[r2SCAN with HSE06 band edges] tetragonal zinc cyanamide in I-42d, tetragonal, Al-for-Zn substitution (remark: further charges may be stable): E_ZPL (hole capture, initial charge 0) = 3.54 eV, reorganization energy for hole capture by the q = 0 defect = 1.98 eV, mean energy of the phonons coupled to hole capture by a centre of charge 0 = 91 meV, S (Huang–Rhys, lower bound) for h⁺ capture at q = 0 = 21.7, classical barrier for nonradiative hole capture in charge state 0 = 0.31 eV, PL band maximum ħω_max for radiative capture of a VBM hole in charge state 0 = 1.56 eV
[r2SCAN+rVV10] orthorhombic In2SiF6 in Fmmm, orthorhombic: computed smallest valence-to-conduction band separation at the same k-point = 3.24 eV